crystal & symmetry & theory & remark & result & observed \\
\hline
C$_{10}$H$_{14}$ClNO$_{3}$ & P2$_{1}$ & hybrid DFT (HSE06) & - & calculated minimum direct band gap 4.72 eV; calculated E$_{g}$^SOC 4.72 eV & - \\
Ba$_{8}$Sr$_{23}$LuO$_{32}$ & P4/mmm & DFT (r2SCAN) & - & bulk modulus 89 GPa & - \\
AsTeCl & P3m1 & r²SCAN+rVV10 & - & ΔE$_{f}$ -0.4 eV atom⁻¹ & - \\
CsCeSiSe$_{4}$ & P2$_{1}$2$_{1}$2$_{1}$ & r²SCAN+rVV10 & - & energy above hull (E$_{hull}$) 0.0 meV/atom; cohesive energy of the solid 4.45 eV atom⁻¹; density ρ 4.73 g/cm^3 & CsCeSiSe4 (phase not stated): density 4.727 g/cm³ (single crystal, orthorhombic, calculated from X-ray cell) \\
Ni$_{7}$ZnP$_{2}$ & I4/mmm & DFT (r2SCAN) & - & number of electrons in occupied 3d states per Ni atom 8.9; centre of gravity of the occupied Ni 3d states with respect to the Fermi energy -2.16 eV; number of electrons in occupied 3d states per Zn atom 10; centre of gravity of the occupied Zn 3d states with respect to the Fermi energy -7.04 eV; number of electrons in occupied 3p states per P atom 3.9; centre of gravity of the occupied P 3p states with respect to the Fermi energy -5.83 eV & - \\
Cs4Rb2BiSb & P-6m2 & r²SCAN+rVV10 & - & DOS effective mass m$_{d}$* of the conduction band 0.18 m0; effective density of states in the conduction band at room temperature 1.9e+18 per cm³; gap to the next-higher conduction band 1.63 eV; hole mass 1.8 m0; density of states effective mass of holes 3.3 m0; effective density of states at the valence band edge at room temperature 1.5e+20 per cm³ & - \\
Zr$_{3}$O (0001)/MgCl$_{2}$ (0001) interface & - & r²SCAN+rVV10 & this method failed a lab check: work of separation & ideal work of separation 0.231 J/m2 & - \\
Ni$_{3}$Pt$_{4}$Al$_{2}$ & C2/m & DFT (r2SCAN) & - & elastic modulus c$_{11}$ 305 GPa; elastic modulus c$_{12}$ 192 GPa; elastic modulus c$_{13}$ 155 GPa; elastic modulus c$_{22}$ 301 GPa; elastic modulus c$_{23}$ 168 GPa; elastic modulus c$_{33}$ 332 GPa & - \\